Sc8RuSn2 (Immm) by r²SCAN => energy above hull (E_hull) 41 meV/atom, crystal binding energy relative to isolated atoms 4.56 eV atom⁻¹, electronic DOS g(EF) 0.74 per eV per atom, bare Sommerfeld coefficient 19.2 mJ/(mol K²), density 4.73 g/cm3, formation energy with SOC -0.468 eV atom⁻¹
MoCu5 (P4/mmm, #123) by r²SCAN => energy above hull (E_hull) 92 meV/atom, crystal binding energy relative to isolated atoms 4.09 eV atom⁻¹, electronic DOS g(EF) 0.43 per eV per atom, bare Sommerfeld coefficient 6.12 mJ/(mol K²), density 9.41 g/cm3